With r2SCAN shifted to the HSE06 gap + SOC, we obtain for LiAcBiH (space group P3m1, #156) an ordinary index no at 589 nm (E ⊥ c) of 4.76 and a refractive index along the c axis at 589 nm of 5.12.
With r2SCAN+rVV10 shifted to the HSE06 gap, we obtain for Cs3BiCl6 (space group C2/c, #15) a refractive index at 589 nm at 7° to the c axis of 1.83, an index of refraction for b-polarized light (589 nm) of 1.83 and a RI at 589 nm (almost normal to the bc plane) of 1.84. Measurements on it find a refractive index of 1.754 (at 589 nm, greatest principal value).
With r2SCAN+rVV10 shifted to the HSE06 gap, we obtain for KLiTeI6 (space group P312, #149) an ordinary index no at 589 nm (E ⊥ c) of 2.99 and a refractive index along the c axis at 589 nm of 2.80.
With r2SCAN shifted to the HSE06 gap, we obtain for SrNpTaO6 (space group P-31c, #163) an ordinary index no at 589 nm (E ⊥ c) of 2.12 and a refractive index along the c axis at 589 nm of 1.83.
With r2SCAN shifted to the HSE06 gap, we obtain for K2Hg(NO3)2 (space group C2/m, #12) a refractive index along the c axis at 589 nm of 1.50, a refractive index n at 589 nm for polarisation normal to (100) of 1.70 and an index of refraction for b-polarized light (589 nm) of 1.74.
With r2SCAN shifted to the HSE06 gap, we obtain for CsNaSeO4 (space group P6_3, #173) an ordinary index no at 589 nm (E ⊥ c) of 1.57 and a refractive index along the c axis at 589 nm of 1.56.
Calculations on Sr2YAlTe5 (space group Cmc2_1, #36) with r2SCAN+rVV10 shifted to the HSE06 gap yield an a-axis refractive index at 589 nm of 3.00, an index of refraction for b-polarized light (589 nm) of 2.88 and a refractive index along the c axis at 589 nm of 3.05.
With r2SCAN shifted to the HSE06 gap, we obtain for Bi2SnO5 (space group Pnma, #62) an a-axis refractive index at 589 nm of 2.29, an index of refraction for b-polarized light (589 nm) of 2.48 and a refractive index along the c axis at 589 nm of 2.32.